| Compound | Space group | System | lab value | Functional | Remark | Result |
|---|---|---|---|---|---|---|
| MnFe3Ni12 | P4/mmm | - | - | CHGNet 0.3.0 (machine-learned potential) | - | mean atomic volume 11.0 Å³ per atom |
| monoclinic C<sub>8</sub>H<sub>6</sub>N<sub>3</sub>NaO<sub>2</sub> | C2/c | - | - | r2SCAN+rVV10 shifted to the HSE06 gap | - | direct absorption onset at α = 1 μm⁻¹ 4.24 eV; calculated energy difference ΔE (absorption onset minus band gap) 0.18 eV; direct absorption onset at α = 10 μm⁻¹ 4.28 eV; absorption coefficient at 589 nm from direct transitions 0.00 per μm; theoretical maximum power conversion efficiency of a 0.5 μm thick solar cell from direct absorption 0.0 % |
| ScCuPb | P-62m | +0.8% biaxial strain in the (10-10) plane | - | DFT (PBEsol) | - | mean atomic volume 19.6 Å³ per atom |
| trigonal barium antimonate (BaSb<sub>2</sub>O<sub>6</sub>) | P-31m | - | - | DFT (r2SCAN) | - | lattice contribution to the thermal conductivity along a at 300 K (Boltzmann transport, r2SCAN functional) 10.64 W/m·K; κ<sub>L</sub> along b at 300 K (r2SCAN, phonon BTE) 10.64 W/m·K; lattice thermal conductivity along the c axis at 300 K (BTE, r2SCAN) 3.98 W/m·K; cutoff MFP giving half of the total lattice thermal conductivity at 300 K by the BTE with the r2SCAN meta-GGA 25.2 nm; isotopically pure average lattice thermal conductivity at 300 K (r2SCAN, BTE) 8.48 W/m·K; 4ph scattering rate Γ<sub>4ph</sub> normalised by the total rate for heat-carrying modes at 300 K (BTE with r2SCAN force constants) 6.5 % |
| tetragonal Ga<sub>2</sub>AgPdSr | P4/nmm | - | - | DFT (r2SCAN) | - | ΔH<sub>f</sub> -0.52 eV atom⁻¹ |
| orthorhombic Ag<sub>4</sub>PdRh | Pmmm | - | - | hybrid DFT (HSE06) | - | calculated band-gap energy 0.00 eV |
| monoclinic NiP2 | C2/c | - | formation enthalpy = -129.3 kJ/mol (298 K, relative to white phosphorus) | DFT (r2SCAN) | - | ΔH<sub>f</sub> -0.41 eV atom⁻¹ |
| Al5P3As2 | Imm2 | - | - | DFT (PBEsol) | without LO-TO splitting | top zone-centre optical mode 436 cm⁻¹ |
| rhombohedral ordered In<sub>0.5</sub>Al<sub>0.5</sub>Sb | R3m | - | - | DD-RSH-CAM | - | calculated band-gap energy 0.80 eV |
| LaRuAl | Pnma | - | - | DFT (r2SCAN) | - | La 5d partial density of states at the Fermi level per eV per La atom 0.48; La 4f partial density of states at the Fermi level per eV per La atom 0.081; Ru 4d partial density of states at the Fermi level per eV per Ru atom 0.54; Al 3p partial density of states at the Fermi level per eV per Al atom 0.34 |
| LaYGa2O6 | Pmc21 | - | - | DFT (r2SCAN) | - | c-axis electron effective mass 0.43 m₀; a-axis electron effective mass 0.56 m₀; electron effective mass m<sub>e</sub>* along the b direction 0.58 m₀ |
| Ba7TiN6 | Pbcn | - | - | DFT (r2SCAN) | - | average QTAIM atomic volume of Ba 26.5 Å^3; average QTAIM atomic volume of Ti 8.8 Å^3; average QTAIM atomic volume of N 19.8 Å^3 |